Computed values

- hexagonal FGT (Fe3GeTe2) (P63/mmc): r2SCAN+rVV10 cell volume V 233.3 Å³, number of atoms in the cell 12
- rhombohedral tungsten trioxide (WO3) (R3): r2SCAN+U cell volume V (hexagonal axes) 814.1 Å³, number of atoms in the cell 48
- B2 NiMn (Pm-3m): r2SCAN cell volume V 25.00 Å³, number of atoms in the cell 2, volume per atom 12.50 Å³
- monoclinic Bi4 Cu1 Fe3 Te4 (Pm): r2SCAN (remark: not the ground state) cell volume V (12 atoms) 376.9 Å³
- orthorhombic chromium trioxide (CrO3) (Ama2): LDA cell volume V (Z = 4) 204.9 Å³, volume per atom 12.81 Å³
- tetragonal K1 O6 Sc1 Sn2 (P4/mmm): MACE-MPA-0 (machine-learned potential) cell volume V (Z = 1) 131.5 Å³
- Li2ZnSb (Fm-3m): r2SCAN+rVV10 cell volume V (16 atoms) 274.7 Å³
- rhombohedral Ge2 Sn3 (R-3m): r2SCAN cell volume V (hexagonal axes) 913.8 Å³, number of formula units Z 6